DFT results

| crystal | space group | theory | reflectivity (450 nm) [%] | reflectivity (550 nm) [%] | reflectivity (633 nm) [%] | reflectivity (650 nm) [%] |
|---|---|---|---|---|---|---|
| orthorhombic LaMgAuZn2 | Imm2, #44 | r²SCAN | 50 | 65 | 64 | 65 |
| monoclinic Au5In2Ge2 | C2/m, #12 | r²SCAN | 71 | 71 | 70 | 71 |
| YScAuZn | F-43m | r²SCAN | 33 | 37 | 46 | 48 |
| orthorhombic Ca2YMg2 | Cmmm, #65 | r²SCAN | 46 | 56 | 63 | 64 |
| tetragonal Eu2Cu6P5 | I4/mmm, #139 | r²SCAN | 43 | 42 | 38 | 37 |
| Ti2MoZn | Fm-3m | r²SCAN | 56 | 53 | 63 | 65 |
| MnP-type RhAs | - | r²SCAN | 49 | 52 | 51 | 51 |
| LaAgAsO | P4/nmm | r²SCAN | 27 | 19 | 15 | 14 |
| orthorhombic TmPdAl | Pnma, #62 | r²SCAN | 57 | 59 | 59 | 60 |
| tetragonal SrPd4BiAs2 | P4/mmm, #123 | r²SCAN | 42 | 40 | 47 | 48 |
| monoclinic Ba3Pd4Sn2 | C2/m, #12 | r²SCAN | 39 | 44 | 47 | 47 |
| tetragonal PdAg8 | I4/mmm, #139 | r²SCAN | 63 | 74 | 82 | 84 |
| Ca4Ni3Cu | Pmm2 | r²SCAN | 50 | 51 | 50 | 51 |
| monoclinic Y2Pt6Ge | C2/m, #12 | r²SCAN | 54 | 55 | 57 | 57 |
| hexagonal IrIn6Sb2 | P-62m, #189 | r2SCAN+rVV10 | 64 | 66 | 68 | 68 |
| monoclinic Ba4RhI4 | C2/m, #12 | r2SCAN+rVV10 | 19 | 23 | 23 | 22 |
| orthorhombic Er3Os | Pnma, #62 | r²SCAN | 51 | 52 | 51 | 51 |
| tetragonal La2Ni4ZnGe3 | P-4m2, #115 | r²SCAN | 42 | 49 | 57 | 57 |
| tetragonal CaLa2AlN | P4/mmm, #123 | r2SCAN+rVV10 | 47 | 50 | 48 | 47 |
| orthorhombic Pd4SiP | Pnma, #62 | r²SCAN | 50 | 51 | 52 | 53 |
| Co6Zn2CN | P4/mmm | r²SCAN | 42 | 51 | 54 | 56 |
| cubic Y4PtIn12 | Im-3m, #229 | r²SCAN | 64 | 67 | 64 | 63 |
| tetragonal NbRu3Ga2 | P4/mmm, #123 | r²SCAN | 54 | 53 | 53 | 53 |
| hexagonal Ca2Ru12P7 | P-6, #174 | r²SCAN | 50 | 52 | 55 | 55 |
| cubic Rh2MnIn | Fm-3m, #225 | r²SCAN | 49 | 52 | 53 | 53 |
| monoclinic Rb3SnSb3 | Cm, #8 | r2SCAN+rVV10 | 36 | 35 | 33 | 32 |
| orthorhombic ScZrZn4 | Immm, #71 | r²SCAN | 42 | 47 | 53 | 54 |
| ScMgIn | P63/mmc | r²SCAN | 59 | 53 | 55 | 55 |
| Sc4BiAs2 | Cmcm | r²SCAN | 41 | 43 | 40 | 39 |
| tetragonal BaRuIrSi2 | I-4m2, #119 | r²SCAN | 37 | 40 | 41 | 42 |
| Ca2PtAl4Ge2 | I4/mmm | r²SCAN | 54 | 48 | 45 | 44 |
| ScRhAs | P-62m | r²SCAN | 46 | 44 | 43 | 44 |